Calculated properties

Nb6AuIn (P4/mmm) | DFT-r2SCAN | cell volume (8 atoms) 146.5 Å³
trigonal sodium iridium telluride (NaIrTe<sub>2</sub>) (P-3m1) | DFT-r2SCAN | cell volume (Z = 1) 100.6 Å³ | volume per atom 25.15 Å³
rhombohedral ScF<sub>3</sub> (R-3c) | revPBE | cell volume (hexagonal axes, 24 atoms) 411.2 Å³ | volume per atom 17.13 Å³
trigonal Cs<sub>3</sub>Rb<sub>3</sub>Bi<sub>2</sub> intermetallic (P3m1) | DFT-HSE06 | cell volume 445.2 Å³ | number of formula units Z 1
TiCl2 (P-3m1) | PBE+D3(BJ) | cell volume 57.04 Å³ | number of formula units Z 1
Mo2C (Pbcn) | r²SCAN+D4 | cell volume 148.0 Å³ | number of formula units Z 4
tetragonal calcium carbide (CaC<sub>2</sub>) (P4<sub>2</sub>/mnm) | DFT-PBEsol | cell volume 101.0 Å³ | number of atoms in the cell 6 | volume per atom 16.83 Å³
InGaSb2 (P3m1) | revPBE | cell volume 138.4 Å³ | number of formula units Z 1
hexagonal cesium magnesium chloride (CsMgCl<sub>3</sub>) (P6<sub>3</sub>/mmc) | DFT-PBEsol | cell volume 274.8 Å³ | number of formula units Z 2
orthorhombic Bi<sub>2</sub>GeO<sub>5</sub> (Cmc2<sub>1</sub>) | r²SCAN+rVV10 | cell volume (Z = 4) 458.9 Å³ | volume per atom 14.34 Å³
FeB-type YNi (Pnma) | DFT-r2SCAN | cell volume (8 atoms) 160.7 Å³
Cu2MgSiTe4 (I-42m) | SCAN | cell volume 437.9 Å³ | number of formula units Z 2
cubic lutetium indium oxide (Lu<sub>3</sub>InO<sub>6</sub>) (Ia-3) | DFT-r2SCAN | cell volume (80 atoms) 1098 Å³ | volume per atom 13.73 Å³
Mg2Al2S5 (C2/m) | r²SCAN+D3(BJ) | cell volume 353.0 Å³ | number of formula units Z 2 | volume per atom 19.61 Å³
CaPb3Br8 (R-3m) | r²SCAN+rVV10 | cell volume (hexagonal axes, 36 atoms) 1238 Å³ | volume per atom 34.38 Å³
Te (Pm-3m) | DFT (LDA) | cell volume 30.75 Å³ | number of atoms in the cell 1 | volume per atom 30.75 Å³
D019 Ni<sub>3</sub>In | DFT-PBEsol | cell volume 99.87 Å³ | number of formula units Z 2
cubic SrSnO<sub>3</sub> (Pm-3m) | DFT-PBEsol | cell volume (Z = 1) 66.69 Å³ | volume per atom 13.34 Å³
orthorhombic cesium silver bromide (CsAg<sub>2</sub>Br<sub>3</sub>) (Immm) | DFT-HSE06 | cell volume 399.3 Å³ | number of atoms in the cell 12
trigonal vanadium tungsten oxide (V<sub>2</sub>WO<sub>6</sub>) (P-31m) | r²SCAN+U | cell volume 92.43 Å³ | number of formula units Z 1
rhombohedral thallium lutetium zirconium oxide (TlLuZr<sub>2</sub>O<sub>6</sub>) (R-3) | DFT-r2SCAN | cell volume (hexagonal axes, 30 atoms) 558.6 Å³
Mg2HfZrO6 (Fm-3m) | SevenNet-0 (machine-learned potential) | cell volume 551.8 Å³ | number of formula units Z 4 | volume per atom 13.80 Å³
cubic indium gallium antimonide (In<sub>3</sub>GaSb<sub>4</sub>) (P-43m) | DFT-PBE | cell volume 278.6 Å³ | number of atoms in the cell 8 | volume per atom 34.82 Å³
hexagonal CoAg intermetallic (P-6m2) | PET-OMat-S (machine-learned potential) | cell volume 29.10 Å³ | number of formula units Z 1
tetragonal cesium iridium silicide (Cs<sub>4</sub>IrSi<sub>22</sub>) (P4<sub>2</sub>/mmc) | DFT-r2SCAN | cell volume (Z = 2) 1155 Å³ | volume per atom 21.38 Å³
trigonal Pb<sub>3</sub>Cd<sub>3</sub>SSe<sub>5</sub> (P3m1) | DFT-r2SCAN | cell volume (Z = 1) 307.2 Å³ | volume per atom 25.60 Å³
cubic Li<sub>2</sub>Pb intermetallic (Fm-3m) | DFT-PBEsol | cell volume (Z = 4) 283.1 Å³
CaAl2Te4 (I422) | DFT-r2SCAN | cell volume 449.3 Å³ | number of formula units Z 2
Al3In2N5 (Immm) | DFT-PBEsol | cell volume 203.3 Å³ | number of formula units Z 2 | volume per atom 10.16 Å³
AuCo3N (Pm-3m, no. 221) | DFT-r2SCAN | cell volume 56.06 Å³ | number of atoms in the cell 5 | volume per atom 11.21 Å³
AlMnLa2Se6 (Fm-3m, no. 225) | PET-OMat-S (machine-learned potential) | cell volume (40 atoms) 955.1 Å³
Co2Ni3Si10 (Immm) | DFT-r2SCAN | cell volume 379.8 Å³ | number of formula units Z 2